| crystal | space group | system | functional | remark | result |
|---|---|---|---|---|---|
| YNi4Rh | Cmmm | - | r²SCAN | - | width of hyperbolic range 0.00 eV; mean interband ε2 from 800 to 2500 nm 48 |
| Ho2Pd2Pb | P4/mbm, No. 127 | - | r²SCAN | - | field gradient Vzz (Pd) 11.1 ×10²¹ V/m²; field gradient's asymmetry (Pd) 0.33; quadrupole coupling size (Pd) 177 MHz; highest NQR line (Pd) 52.1 MHz; field gradient Vzz (Pb) 20.8 ×10²¹ V/m²; field gradient's asymmetry (Pb) 0.00 |
| Ti3IrS8 | R-3m, No. 166 | - | r²SCAN+rVV10 | - | bulk modulus 39 GPa |
| RbInBr2 | P4/mmm, No. 123 | - | r²SCAN+rVV10 | - | energy above hull 51 meV/atom; cohesive energy 2.93 eV/atom; density 4.00 g/cm³ |
| Nb3WMo2 | Imma | - | r²SCAN | - | formation energy -0.10 eV per atom |
| Cd2Zn3S2Te3 | R3m | (11-20) surface, 8.4 Å film | HISS | - | calculated band gap 2.73 eV |
| magnesium boron nitride | P4/mmm, No. 123 | under uniaxial strain of +1.2% in the [001] direction | mBJ | - | calculated band gap 1.27 eV |
| P-3m1 Co2AlSi2(01-11) on I41/amd YSi2(001) | - | - | r²SCAN+rVV10 | - | work of separation 2.37 J/m²; shortest distance across 2.18 Å; contact potential 0.07 eV |
| Lu2Pd3ZnSi4 | P-4m2 | - | MACE-MPA-0 (machine-learned potential) | - | elastic constant C44 26.53 GPa; Poisson's ratio (Hill average) 0.390; longitudinal speed of sound in a polycrystal 4.485 km/s; transverse speed of sound in a polycrystal 1.907 km/s; elastic Debye temperature 250.0 K |
| RbNa2Ge2Br7 | Imm2, No. 44 | - | r²SCAN+rVV10 shifted to the HSE06 gap | - | calculated onset above band gap 0.00 eV; onset of direct absorption at 10 per μm 2.54 eV; efficiency of an ideal solar cell 0.5 μm thick by direct absorption 25.2 % |
| Pd2AlGa | P4/mmm, No. 123 | - | LDA | - | lowest optical phonon at the zone centre (negative if imaginary) 87.21 cm⁻¹ |
| BaAgAlGe2 | I-4m2, No. 119 | - | r²SCAN | - | volume 22.7 Å³ per atom |
| NaCoS2 | P-3m1, No. 164 | - | r²SCAN | - | hole mass (in the ab plane) 2.7 m_e; hole mass (along c) 5.8 m_e |
| Ag2ZnSnTeS3 | Cm, No. 8 | - | r²SCAN+rVV10 and r²SCAN | - | electron Frohlich coupling 0.242; electron polaron binding 7.2 meV; electron polaron mass 0.12 m_e; hole Frohlich coupling 0.635; hole polaron binding 19 meV; mean longitudinal polar phonon 30 meV |
| Y3SbTe2 | P-3m1 | - | GGA-PBEsol | - | formation energy -1.35 eV per atom |
| crystalline HfZr gate electrode on amorphous ZrO2, with 4.5 interfacial O atoms per nm² | - | - | r²SCAN with HSE06 band edges | a learned potential made the glass; doubtful | hole barrier 4.266 eV |